{"compound": "SrBi4Cu3O12", "space_group": "Im-3", "method": "r²SCAN+U", "largest spin moment within a sphere [μB]": 0.62}
{"compound": "hexagonal Al₃FeNb₂", "space_group": "P6₃/mmc", "method": "r2SCAN", "largest spin moment within a sphere [μB]": 2.32, "mean spin splitting in the top 1 eV of filled states [eV]": 0.042, "mean spin splitting in the bottom 1 eV of empty states [eV]": 0.050, "largest spin polarisation of a current [%]": 0.0, "best other order less best altermagnet [meV per magnetic atom]": 45}
{"compound": "monoclinic FeIn₂Na₃O₆", "space_group": "C2/m", "method": "r²SCAN+U", "largest spin moment within a sphere [μB]": 4.05}
{"compound": "Sc3Ti4", "space_group": "P63/m", "method": "r2SCAN", "largest spin moment within a sphere [μB]": 1.18}
{"compound": "orthorhombic BaCu₃O₄", "space_group": "Cmmm", "method": "r2SCAN", "largest spin moment within a sphere [μB]": 0.57}
{"compound": "monoclinic Ga₂I₈Ti", "space_group": "C2/m", "method": "r²SCAN+U+rVV10", "largest spin moment within a sphere [μB]": 1.66}
{"compound": "triclinic F₄NiZn", "space_group": "P1̄", "method": "r²SCAN+U", "largest spin moment within a sphere [μB]": 1.73}
{"compound": "tetragonal As₂CaMn", "space_group": "P4/nmm", "method": "r2SCAN", "largest spin moment within a sphere [μB]": 3.81}